| compound | symmetry | method | remark | calculated least direct gap slope with log volume [eV] | hydrostatic bulk modulus [GPa] |
|---|---|---|---|---|---|
| PN2H | P2/c | r²SCAN | - | -0.44 | 59.5 |
| V2WO8 | Cm | r²SCAN | - | 3.11 | 64.8 |
| Ta2O3(SeO4)2 | R-3m, #166 | r2SCAN+rVV10 | - | -0.45 | 51.1 |
| CsNdP4O12 | P21, #4 | r²SCAN | 4f levels left out | -2.03 | 50.3 |
| CaBiO2I | Cmcm, #63 | r²SCAN | - | -2.98 | 40.7 |